DFT results

With r2SCAN meta-GGA, we obtain for Ca2RhGa3 in P63/mmc a R(450 nm) of 54 %, a R(550 nm) of 54 %, a R(633 nm) of 54 % and a R(650 nm) of 55 %.

With r2SCAN meta-GGA, we obtain for Zr<sub>2</sub>Se<sub>2</sub>S in Immm a R(450 nm) of 25 %, a R(550 nm) of 29 %, a R(633 nm) of 27 % and a R(650 nm) of 29 %.

With r2SCAN meta-GGA, we obtain for Sc<sub>3</sub>Ru<sub>2</sub> in I4/mmm a R(450 nm) of 40 %, a R(550 nm) of 46 %, a R(633 nm) of 52 % and a R(650 nm) of 53 %.

Calculations on Y<sub>3</sub>Mg<sub>3</sub>Ir<sub>2</sub>Ag in P-62m with r2SCAN meta-GGA yield a R(450 nm) of 58 %, a R(550 nm) of 59 %, a R(633 nm) of 58 % and a R(650 nm) of 60 %.

Calculations on Ca<sub>3</sub>Ni<sub>3</sub>In in Cmcm with r2SCAN meta-GGA yield a R(450 nm) of 53 %, a R(550 nm) of 55 %, a R(633 nm) of 56 % and a R(650 nm) of 57 %.

With r2SCAN meta-GGA, we obtain for Pd<sub>5</sub>Pt<sub>5</sub>In<sub>2</sub> in C2/m a R(450 nm) of 60 %, a R(550 nm) of 64 %, a R(633 nm) of 66 % and a R(650 nm) of 67 %.

With r2SCAN meta-GGA, we obtain for HfAu6Zn6 in P6/mmm a R(450 nm) of 62 %, a R(550 nm) of 61 %, a R(633 nm) of 62 % and a R(650 nm) of 63 %.

Calculations on LaNi3In6 in Pmmn with r2SCAN meta-GGA yield a R(450 nm) of 52 %, a R(550 nm) of 53 %, a R(633 nm) of 54 % and a R(650 nm) of 55 %.

Calculations on La<sub>3</sub>GdO in Pm-3m with r2SCAN+rVV10 yield a R(450 nm) of 63 %, a R(550 nm) of 64 %, a R(633 nm) of 67 % and a R(650 nm) of 67 %.

With r2SCAN meta-GGA, we obtain for Ag<sub>8</sub>Zn<sub>3</sub>In<sub>2</sub> in P2/m a R(450 nm) of 77 %, a R(550 nm) of 78 %, a R(633 nm) of 79 % and a R(650 nm) of 79 %.

With r2SCAN meta-GGA, we obtain for Mg<sub>8</sub>RuZn<sub>2</sub> in C2/m a R(450 nm) of 71 %, a R(550 nm) of 67 %, a R(633 nm) of 70 % and a R(650 nm) of 69 %.

Calculations on AuSi<sub>2</sub>As<sub>4</sub> in I-42m with r2SCAN meta-GGA yield a R(450 nm) of 37 %, a R(550 nm) of 44 %, a R(633 nm) of 42 % and a R(650 nm) of 42 %.

Calculations on MgCoGa in Pmmm with r2SCAN meta-GGA yield a R(450 nm) of 44 %, a R(550 nm) of 53 %, a R(633 nm) of 57 % and a R(650 nm) of 57 %.

Calculations on PdAgZn<sub>4</sub> in Cmmm with r2SCAN meta-GGA yield a R(450 nm) of 50 %, a R(550 nm) of 71 %, a R(633 nm) of 77 % and a R(650 nm) of 78 %.

Calculations on ZrCr<sub>5</sub>P<sub>3</sub> in P2<sub>1</sub>/m with r2SCAN meta-GGA yield a R(450 nm) of 51 %, a R(550 nm) of 54 %, a R(633 nm) of 56 % and a R(650 nm) of 56 %.

With r2SCAN meta-GGA, we obtain for Ca2Au4Ga3Al in P-4m2 a R(450 nm) of 66 %, a R(550 nm) of 69 %, a R(633 nm) of 62 % and a R(650 nm) of 62 %.

Calculations on Pd6ZnAs2 in C2/m with r2SCAN meta-GGA yield a R(450 nm) of 50 %, a R(550 nm) of 58 %, a R(633 nm) of 62 % and a R(650 nm) of 63 %.

With r2SCAN meta-GGA, we obtain for tetragonal MnCo2AuN in P4/mmm a R(450 nm) of 50 %, a R(550 nm) of 49 %, a R(633 nm) of 50 % and a R(650 nm) of 51 %.

With r2SCAN meta-GGA, we obtain for Pt<sub>2</sub>AsO<sub>6</sub> in P4<sub>2</sub>/mnm a R(450 nm) of 20 %, a R(550 nm) of 22 %, a R(633 nm) of 38 % and a R(650 nm) of 38 %.

Calculations on SrLa<sub>2</sub>SnC in P4/mmm with r2SCAN meta-GGA yield a R(450 nm) of 47 %, a R(550 nm) of 41 %, a R(633 nm) of 40 % and a R(650 nm) of 40 %.

Calculations on ScNiPtGa in P-6m2 with r2SCAN meta-GGA yield a R(450 nm) of 43 %, a R(550 nm) of 50 %, a R(633 nm) of 55 % and a R(650 nm) of 56 %.

Calculations on Mg2Rh5GaSi2 in P4/mbm with r2SCAN meta-GGA yield a R(450 nm) of 44 %, a R(550 nm) of 51 %, a R(633 nm) of 54 % and a R(650 nm) of 54 %.

With r2SCAN meta-GGA, we obtain for FeRuPtAl in F-43m a R(450 nm) of 60 %, a R(550 nm) of 53 %, a R(633 nm) of 53 % and a R(650 nm) of 53 %.

With r2SCAN+rVV10, we obtain for Ba2BiS3 in Immm a R(450 nm) of 22 %, a R(550 nm) of 29 %, a R(633 nm) of 27 % and a R(650 nm) of 27 %.

With r2SCAN meta-GGA, we obtain for V<sub>2</sub>Rh<sub>3</sub>Ir<sub>3</sub> in P-6m2 a R(450 nm) of 71 %, a R(550 nm) of 70 %, a R(633 nm) of 68 % and a R(650 nm) of 68 %.

Calculations on La<sub>2</sub>W<sub>3</sub>Si<sub>4</sub> in P2<sub>1</sub>/c with r2SCAN meta-GGA yield a R(450 nm) of 48 %, a R(550 nm) of 47 %, a R(633 nm) of 49 % and a R(650 nm) of 50 %.

Calculations on ZrAgAl in Pnma with r2SCAN meta-GGA yield a R(450 nm) of 48 %, a R(550 nm) of 50 %, a R(633 nm) of 54 % and a R(650 nm) of 54 %.

Calculations on Zr<sub>6</sub>NiSb<sub>2</sub> in P-62m with r2SCAN meta-GGA yield a R(450 nm) of 48 %, a R(550 nm) of 52 %, a R(633 nm) of 50 % and a R(650 nm) of 50 %.

Calculations on Hf<sub>3</sub>Zr<sub>3</sub>TaN<sub>8</sub> in R-3m with r2SCAN meta-GGA yield a R(450 nm) of 9 %, a R(550 nm) of 68 %, a R(633 nm) of 81 % and a R(650 nm) of 81 %.

Calculations on La<sub>4</sub>Mg<sub>3</sub>Sn in R-3m with r2SCAN meta-GGA yield a R(450 nm) of 56 %, a R(550 nm) of 55 %, a R(633 nm) of 56 % and a R(650 nm) of 57 %.

Calculations on AgMo<sub>6</sub>Se<sub>6</sub> in C2/m with r2SCAN+rVV10 yield a R(450 nm) of 45 %, a R(550 nm) of 43 %, a R(633 nm) of 41 % and a R(650 nm) of 40 %.

Calculations on BaNdCo<sub>2</sub>O<sub>5</sub> in P4/mmm with r2SCAN+U yield a R(450 nm) of 14 %, a R(550 nm) of 14 %, a R(633 nm) of 11 % and a R(650 nm) of 11 %.